Simulation summary

Zn8Cu4Ca [I4/mmm] by DFT (r2SCAN) → (ρλ)_max (worst transport axis) 13.3 ×10⁻¹⁶ Ω m²
Mn6Rh5Pt [Immm] by DFT (r2SCAN) → (ρλ)_max (worst transport axis) 31.4 ×10⁻¹⁶ Ω m²
MnPdAs6 [C2/m] by DFT (r2SCAN) → (ρλ)_max (worst transport axis) 27.7 ×10⁻¹⁶ Ω m²
AlMo2V [P4_2/mmc] by DFT (r2SCAN) → (ρλ)_max (worst transport axis) 24.2 ×10⁻¹⁶ Ω m²